compound  symmetry  system  functional  calculated E_g [eV]  expt.
PdSn intermetallic  No. 194  -  r²SCAN  0.00  PdSn (B31, Pnma): band gap = 0 eV (a metal, no gap)
Mo₀.₈₈₁W₀.₁₁₉S₂  No. 194  substitutionally disordered alloy  HSE  1.47  -
FePdRhGe  F-43m  -  HISS  0.00  -
Na3ScCl6  P21/c  -  HSE  5.63  -
cesium cadmium indium telluride (CsCdInTe₃)  No. 15  on the r2SCAN+rVV10 structure  B3LYP  2.40  band gap = 1.78 eV (monoclinic)
zirconium titanium silver nitride (Zr₂TiAgN)  No. 123  -  r²SCAN  0.00  -
Ba₆NiAu intermetallic  No. 163  +0.75% shear strain between [1-100] and [0001]  HISS  0.00  -
K3Np2TiS6  C2/m  -  HSE  1.13  -